{"compound": "L12 Pt3In", "space_group": "Pm-3m", "method": "PBE", "volume of the conventional unit cell (Z = 1) [Å³]": 66.40}
{"compound": "triclinic Al2Ge5O13", "space_group": "P-1", "method": "r2SCAN+rVV10", "unit-cell volume (Z = 4) [Å³]": 730.4, "volume per atom [Å³]": 9.130}
{"compound": "tetragonal Fe3P (triiron phosphide)", "space_group": "I-4", "method": "r²SCAN", "unit cell volume (32 atoms) [Å³]": 363.8}
{"compound": "TiPdAl", "space_group": "P-62m", "method": "HISS+SOC", "volume of the unit cell (Z = 3) [Å³]": 138.3}